Simulation summary

FePbTi (Cmcm) by PET-OMat-S (machine-learned potential) → unit cell volume 208.4 Å³, number of atoms in the cell 12
As3PS4Te (P2_1/m) by r2SCAN+D4 → volume of the conventional unit cell 491.8 Å³, number of atoms in the cell 18, volume per atom 27.32 Å³